Formula  Space group  Method  Result
Ti2N  P-3m1  r²SCAN  field gradient Vzz (Ti) -0.70 ×10²¹ V/m²; field gradient's asymmetry (Ti) 0.00; quadrupole coupling size (Ti) 4.17 MHz; highest NQR line (Ti) 0.894 MHz; field gradient Vzz (N) 0.02 ×10²¹ V/m²
tetragonal Rh2GaSi  P4/mmm, #123  r²SCAN  field gradient Vzz (Rh) 1.16 ×10²¹ V/m²; field gradient's asymmetry (Rh) 0.00; field gradient Vzz (Ga) -4.92 ×10²¹ V/m²; field gradient's asymmetry (Ga) 0.00; quadrupole coupling size (Ga) 20.4 MHz; highest NQR line (Ga) 10.2 MHz
tetragonal LaNi9Ge4  I4/mcm, #140  r²SCAN  field gradient Vzz (La) 0.44 ×10²¹ V/m²; field gradient's asymmetry (La) 0.00; quadrupole coupling size (La) 2.20 MHz; highest NQR line (La) 0.472 MHz; field gradient Vzz (Ge) -4.72 ×10²¹ V/m²; field gradient's asymmetry (Ge) 0.23
monoclinic Y6SbAs3P2  C2/m, #12  r²SCAN  field gradient Vzz (Sb) -1.02 ×10²¹ V/m²; field gradient's asymmetry (Sb) 0.76; quadrupole coupling size (Sb) 13.4 MHz; highest NQR line (Sb) 3.70 MHz; field gradient Vzz (P) -0.23 ×10²¹ V/m²; field gradient's asymmetry (P) 0.62
monoclinic Tl2BaNp3O12  C2/m, #12  r2SCAN+U  field gradient Vzz (Tl) -8.75 ×10²¹ V/m²; field gradient's asymmetry (Tl) 0.48; field gradient Vzz (Ba) 3.78 ×10²¹ V/m²; field gradient's asymmetry (Ba) 0.90; quadrupole coupling size (Ba) 21.6 MHz; highest NQR line (Ba) 12.2 MHz
Ru2HfSi  P4/mmm  r²SCAN  field gradient Vzz (Ru) 4.51 ×10²¹ V/m²; field gradient's asymmetry (Ru) 0.92; quadrupole coupling size (Ru) 50.2 MHz; highest NQR line (Ru) 13.4 MHz; field gradient Vzz (Hf) -6.35 ×10²¹ V/m²; field gradient's asymmetry (Hf) 0.00
rhombohedral Ca3SnI8  R-3m, #166  r2SCAN+rVV10  field gradient Vzz (Ca) 0.19 ×10²¹ V/m²; field gradient's asymmetry (Ca) 0.56; quadrupole coupling size (Ca) 0.188 MHz; highest NQR line (Ca) 0.039 MHz; field gradient Vzz (Sn) 0.34 ×10²¹ V/m²; field gradient's asymmetry (Sn) 0.00
Y3RhPt2Zn3  P-62m  r²SCAN  field gradient Vzz (Y) 2.19 ×10²¹ V/m²; field gradient's asymmetry (Y) 0.27; field gradient Vzz (Zn) 1.97 ×10²¹ V/m²; field gradient's asymmetry (Zn) 0.69; quadrupole coupling size (Zn) 5.82 MHz; highest NQR line (Zn) 1.62 MHz
trigonal LiTlCeBr6  P-31c, #163  r2SCAN+rVV10  field gradient Vzz (Br) 8.30 ×10²¹ V/m²; field gradient's asymmetry (Br) 0.80; quadrupole coupling size (Br) 61.9 MHz; highest NQR line (Br) 34.1 MHz
V6Zn  R-3  r²SCAN  field gradient Vzz (V) 3.07 ×10²¹ V/m²; field gradient's asymmetry (V) 0.50; quadrupole coupling size (V) 3.86 MHz; highest NQR line (V) 0.806 MHz; field gradient Vzz (Zn) 3.19 ×10²¹ V/m²; field gradient's asymmetry (Zn) 0.00
orthorhombic YScPd  Pnma, #62  r²SCAN  field gradient Vzz (Y) 2.02 ×10²¹ V/m²; field gradient's asymmetry (Y) 0.80; field gradient Vzz (Sc) 1.29 ×10²¹ V/m²; field gradient's asymmetry (Sc) 0.47; quadrupole coupling size (Sc) 6.87 MHz; highest NQR line (Sc) 1.44 MHz
leonardsenite (MgAlF5·2H2O)  -  r²SCAN  field gradient Vzz (Mg) -0.37 ×10²¹ V/m²; field gradient's asymmetry (Mg) 0.52; quadrupole coupling size (Mg) 1.76 MHz; highest NQR line (Mg) 0.505 MHz; field gradient Vzz (Al) 1.38 ×10²¹ V/m²; field gradient's asymmetry (Al) 0.08
Ca3SbP  C2/m  r2SCAN+rVV10  field gradient Vzz (Sb) 3.13 ×10²¹ V/m²; field gradient's asymmetry (Sb) 0.54; quadrupole coupling size (Sb) 41.1 MHz; highest NQR line (Sb) 11.7 MHz; field gradient Vzz (P) 1.67 ×10²¹ V/m²; field gradient's asymmetry (P) 0.47
orthorhombic ZrAg3  Pmmn, #59  r²SCAN  field gradient Vzz (Zr) 3.69 ×10²¹ V/m²; field gradient's asymmetry (Zr) 0.59; quadrupole coupling size (Zr) 15.7 MHz; highest NQR line (Zr) 4.44 MHz
Cr(SeO3)F  P-1  r2SCAN+U  field gradient Vzz (F) 14.2 ×10²¹ V/m²; field gradient's asymmetry (F) 0.09
tetragonal Ti4PdZn  P4/mmm, #123  r²SCAN  field gradient Vzz (Pd) -8.31 ×10²¹ V/m²; field gradient's asymmetry (Pd) 0.00; quadrupole coupling size (Pd) 133 MHz; highest NQR line (Pd) 39.8 MHz; field gradient Vzz (Zn) -1.59 ×10²¹ V/m²; field gradient's asymmetry (Zn) 0.00